Simulation summary

LDA predicts that Cs2CaH2F2 [I4/mmm] has an orientationally averaged effective hole mass (harmonic average) of 1.140 m₀.
r2SCAN gives BeCaF$_4$ [No. 141] a ⟨q$_{Bader}$⟩(Ca) of 1.71 e, a ⟨q$_{Bader}$⟩(Be) of 1.78 e and a ⟨q$_{Bader}$⟩(F) of -0.87 e.
r2SCAN predicts that Ca$_2$GeRh$_2$ [No. 43] has a principal component of the electric field gradient at the calcium site of -3.55 ×10²¹ V/m², an EFG asymmetry (Ca) of 0.83, a modulus of the calcium nuclear quadrupole coupling e²Qq/h of 3.50 MHz, a highest ν$_{NQR}$(Ca) of 0.694 MHz, a principal component of the electric field gradient at the rhodium site of -11.9 ×10²¹ V/m² and an EFG asymmetry (Rh) of 0.15.
r2SCAN+rVV10 predicts that ClGaGe [No. 63] has a normalized first moment of the occupied Ge 4p projected density of states about the VBM of -3.33 eV, a chlorine 3p occupation number per atom of 5.3 and a normalized first moment of the occupied Cl 3p projected density of states about the VBM of -4.80 eV.